P42/mnm TiO2(110) on I4/mmm Pr2O2Te(101)
functional: r2SCAN+rVV10 with HSE06 band edges
remark: 4f levels left out
valence offset (film less substrate): -3.00 eV
conduction offset (film less substrate): -1.88 eV